Computed values

Formula; Symmetry; Functional; Remark; Result
hexagonal CaIrIn; P-62m; r²SCAN; -; resistivity times mean free path along worst axis 21.9 ×10⁻¹⁶ Ω m²
tetragonal RbFeRhAs2; I-4m2; r²SCAN; -; energy of formation -0.5 eV per atom
double perovskite NiMnSc2O6; -; r2SCAN+U; -; energy of formation -2.8 eV per atom
orthorhombic Na2ZnSn2S6; Fdd2; r2SCAN+rVV10; without LO-TO splitting; top optical phonon 386 cm⁻¹
orthorhombic CaMgO2; Pmmn; GGA-PBEsol; -; calculated band gap 4.3 eV
orthorhombic Na5CoF8; Cmmm; r2SCAN+U; -; "effective density of valence states at 300 K 1.2e+21 per cm³; distance to the next valence band of its spin 0.12 eV; distance to the valence top of the other spin 0.06 eV"
trigonal CsYMnI6; P312; r2SCAN+U+rVV10; -; magnetisation 0.14 T
Sc4Cr2O9; P-3c1; r2SCAN+U; -; calculated least direct gap 3.36 eV